First-principles data

PBEsol gives Cu2SeS (P21) a DOS within ~0.4 eV of EF of 0.209 states/eV per atom.
r2SCAN gives Hf7Ta12Sn17 (Fmmm) (nonmagnetic calculation) an E_f of -0.18 eV/atom.
PET-OMAD-S (machine-learned potential) predicts that Sc4Ir2Tl (R-3m) has a shear modulus (VRH average) of 36.62 GPa, a VRH Young's modulus of 99.06 GPa, a C11 of 157.6 GPa, a C12 of 104.4 GPa, a C13 of 83.08 GPa and a C33 of 153.6 GPa.
r2SCAN+rVV10 predicts that NbOF3 (niobium oxytrifluoride) (Aem2) (300 K) has a median phonon group velocity (heat-carrying modes, κ_max direction) of 3.0 km s⁻¹ and a median τ of heat-carrying phonons along the κ_max direction of 1.4 ps.
LDA gives Sn7C (Pm) an E_f of 0.43 eV/atom.
r2SCAN gives the BaSrTa2O7(001) surface (Immm) (Ba termination above 2 O) a direction-averaged surface stress (tensile positive) of -1.2 N/m.
LDA predicts that Sc2Se3 (scandium(III) selenide) (Fddd) (-1.5% axial strain in the [001] direction) has a hole effective mass mh* harmonically averaged over directions of 0.288 m_0.
r2SCAN predicts that LiYb2Pt2 (Immm) has a principal EFG component Vzz at the Li site of 0.20 ×10²¹ V/m², an EFG asymmetry (Li) of 0.93, a size of the Li NMR quadrupolar coupling CQ of 0.196 MHz and a highest NQR transition frequency for Li of 0.111 MHz.
r2SCAN+U+rVV10 gives Cs2MoI2Cl4 (I4/mmm) a principal EFG component Vzz at the Cl site of 11.0 ×10²¹ V/m², an EFG asymmetry (Cl) of 0.62, a size of the Cl NMR quadrupolar coupling CQ of 21.8 MHz and a highest NQR transition frequency for Cl of 11.6 MHz.
r2SCAN+rVV10 gives CeYSe3 (Cmcm) a me* of 0.59 m_0.
r2SCAN+rVV10 gives LiBaCeTe3 (Cmcm) a size of the Ba NMR quadrupolar coupling CQ of 20.0 MHz and a highest NQR transition frequency for Ba of 10.2 MHz.
r2SCAN predicts that Ru2AlB2 (I4/mmm) has a reflectivity for light of wavelength 450 nm of 45 %, a reflectivity for light of wavelength 550 nm of 40 %, a reflectivity for light of wavelength 633 nm of 33 % and a reflectivity for light of wavelength 650 nm of 31 %.
r2SCAN+U predicts that MnTiO3 (manganese titanate) (R3c) has a DOS effective mass md* of the conduction band of 16 m_0, a NC (300 K) of 1.6e+21 cm⁻³, a ΔE to next CB (same spin) of 0.00 eV, a hole eff. mass of 6.4 m_0, a hole density-of-states effective mass of 20 m_0 and a Nv at 300 K of 2.2e+21 cm⁻³.
PET-MAD-S 1.6 (machine-learned potential) gives wurtzite GaN (P63mc) (+6.75% shear strain between [1-100] and [11-20]) a lowest zone-center optical phonon frequency (negative if imaginary) of 138.2 cm-1.
r2SCAN+rVV10 gives the Ba3BAsS7(102) surface (Pnma) (2 S termination above Ba2S2, from the bulk band edges) a surface electron affinity (EA) of 3.30 eV.
PBEsol predicts that Ag2BiSb (Pma2) ((2,2) superlattice) has an E_f of 0.06 eV/atom.